{"formula": "monoclinic Li4 O6 Sb1 Tl1", "sg": "C2/m, #12", "xc": "DFT-r2SCAN", "distance between the nearest antimony and oxygen atoms [angstrom]": 1.97, "distance between the nearest lithium and oxygen atoms [angstrom]": 2.09, "distance between the nearest thallium and oxygen atoms [angstrom]": 2.23}
{"formula": "tetragonal W-Pd-Pt compound WPd4Pt4", "sg": "I4/mmm, #139", "xc": "DFT-r2SCAN", "shortest Pt–Pt distance [angstrom]": 2.69, "distance between the nearest tungsten and platinum atoms [angstrom]": 2.73, "distance between the nearest tungsten and palladium atoms [angstrom]": 2.74}
{"formula": "trigonal strontium silver selenide SrAg2Se2", "sg": "P-3m1, #164", "xc": "r2SCAN+rVV10", "distance between the nearest silver and selenium atoms [angstrom]": 2.73, "distance between the nearest strontium and selenium atoms [angstrom]": 3.08}
{"formula": "orthorhombic Cr-Ni-Al compound CrNiAl12", "sg": "Amm2, #38", "xc": "DFT-r2SCAN", "distance between the nearest chromium and aluminum atoms [angstrom]": 2.47, "distance between the nearest nickel and aluminum atoms [angstrom]": 2.47}